crystal & space group & system & method & remark & result \\
\hline
MgNiIn3 & P21/m & - & DFT (r2SCAN) & metallic, and in good metals electrons carry most of the heat & K/μ 2.79; longitudinal sound velocity v_L 3.74 km s⁻¹; v_t 1.84 km s⁻¹; v_m 2.07 km s⁻¹; θ_D 224 K; minimum lattice thermal conductivity 0.55 W/mK \\
CuAg5Au2 & Pbam & - & DFT (r2SCAN) & - & computed band gap 0.00 eV \\
MgZn2As2 & P-3m1 & negative charge carriers (e⁻) & HSE06 + SOC & - & peak thermoelectric power factor per relaxation time at 300 K 12 ×10¹⁰ W/(m K² s); peak thermoelectric power factor per relaxation time at 600 K 33 ×10¹⁰ W/(m K² s); peak thermoelectric power factor per relaxation time at 900 K 67 ×10¹⁰ W/(m K² s) \\
stannite-type copper zinc germanium sulfide & - & Sb_Ge center & r2SCAN with HSE06 band edges & - & (+/0) donor level above the valence band 0.74 eV; (+/0) donor level below the conduction band 0.90 eV; (0/−) acceptor level above the valence band 1.28 eV; (0/−) acceptor level below the conduction band 0.36 eV \\
BaBiBS4 & C2/m & Cr_Bi center & r2SCAN with HSE06 band edges & - & number of unpaired electrons in the +3 charge state 2; number of unpaired electrons in the +2 charge state 3; number of unpaired electrons in the 0 charge state 3; number of unpaired electrons in the -1 charge state 4 \\
Sr3Cu2O4Br2 & I4/mmm & - & r2SCAN+rVV10 & - & nearest-neighbour Cu–O distance 1.97 Å; nearest-neighbour Sr–O distance 2.57 Å; nearest-neighbour Cu–Br distance 3.09 Å \\
ordered Sn1.5GeSi0.5N4 & R3m & +1% axial strain in the [1-100] direction & hybrid DFT (HSE06) & - & electron band mass 0.24 mₑ \\
Sb(0001) coating on rock salt-structured HfC(110) & - & - & r2SCAN+rVV10 & - & interface spacing 1.65 Å \\
RbKGeSe3 & P-1 & - & r2SCAN+rVV10 shifted to the HSE06 gap & - & refractive index for 589 nm light polarised at an angle of 12° to the a-axis 2.15; principal refractive index at 589 nm approximately along b* 2.24; n(589 nm) at 31° from c 2.27 \\
Mg2Pd & Fd-3m & - & DFT (r2SCAN) & - & phonon contribution to the Helmholtz free energy (T = 50 K) 33 meV atom⁻¹; phonon contribution to the Helmholtz free energy (T = 100 K) 29 meV atom⁻¹; phonon contribution to the Helmholtz free energy (T = 200 K) 11 meV atom⁻¹; phonon contribution to the Helmholtz free energy (T = 298 K) -17 meV atom⁻¹; phonon contribution to the Helmholtz free energy (T = 600 K) -147 meV atom⁻¹; phonon contribution to the Helmholtz free energy (T = 1000 K) -379 meV atom⁻¹ \\
Ag5InGa2 & Immm & - & DFT (r2SCAN) & - & abs. cross section per particle volume (small sphere in water, 400–700 nm) 11 μm²/μm³; abs. cross section per particle volume (small sphere in water, 700–1350 nm) 2.1 μm²/μm³ \\
strontium tetraborate & Pmn21 & free holes & HSE06 + SOC & - & S (900 K, doping 1e+18 cm⁻³) 846 μV/K; S (900 K, doping 1e+19 cm⁻³) 647 μV/K; S (900 K, doping 1e+20 cm⁻³) 449 μV/K; S (900 K, doping 1e+21 cm⁻³) 250 μV/K \\